Simulation summary

We ran r²SCAN on CaLaAgSi3 in Fmmm and found that its superconducting gap parameter Δ is 0.22 meV, its relative width of the superconducting gap distribution is 41 %, its λL is 79 nm, its ξ is 270 nm, its electronic heat capacity coefficient renormalised by electron-phonon coupling is 8.9 mJ/(K² mol of formula units) and its DOS at EF summed over both spin channels is 0.41 per eV per atom. We ran PBEsol with spin–orbit coupling on MoPt2 in Immm and found that its superconducting gap parameter Δ is 0.090 meV, its relative width of the superconducting gap distribution is 190 %, its λL is 42 nm, its ξ is 870 nm, its electronic heat capacity coefficient renormalised by electron-phonon coupling is 6.3 mJ/(K² mol of formula units) and its DOS at EF summed over both spin channels is 0.62 per eV per atom. When Sr3Mg6In5 in Immm is calculated with r²SCAN, the superconducting gap parameter Δ is 0.20 meV, the relative width of the superconducting gap distribution is 40 %, the λL is 72 nm, the ξ is 310 nm, the electronic heat capacity coefficient renormalised by electron-phonon coupling is 28 mJ/(K² mol of formula units) and the DOS at EF summed over both spin channels is 0.55 per eV per atom. We ran r²SCAN on Heusler ScPd2Sn in Fm-3m and found that its superconducting gap parameter Δ is 0.42 meV, its relative width of the superconducting gap distribution is 79 %, its λL is 58 nm, its ξ is 160 nm, its electronic heat capacity coefficient renormalised by electron-phonon coupling is 7.1 mJ/(K² mol of formula units) and its DOS at EF summed over both spin channels is 0.43 per eV per atom.